First-principles data

1. Hf2Pd6Au in C2/m: r2SCAN N(EF) including spin-orbit coupling 0.62 per eV per atom
2. AuScGe in P6₃mc: r2SCAN N(EF) including spin-orbit coupling 0.14 per eV per atom
3. AuTaTi₂ in P4/mmm: r2SCAN N(EF) including spin-orbit coupling 0.88 per eV per atom
4. SrMg2Zn2Sn2 in R-3m: r2SCAN N(EF) including spin-orbit coupling 0.18 per eV per atom
5. Nb2Rh3Pt in Cmmm: r2SCAN N(EF) including spin-orbit coupling 0.76 per eV per atom, atomization energy per atom with SOC 6.17 eV per atom
6. CuPt₃La₄ in Pmm2: r2SCAN N(EF) including spin-orbit coupling 0.79 per eV per atom, atomization energy per atom with SOC 5.32 eV per atom
7. Rh₅WSc₂B₂ in P4/mbm: r2SCAN N(EF) including spin-orbit coupling 0.60 per eV per atom, atomization energy per atom with SOC 6.10 eV per atom
8. VTaGe₄ in C2/m: r2SCAN N(EF) including spin-orbit coupling 0.32 per eV per atom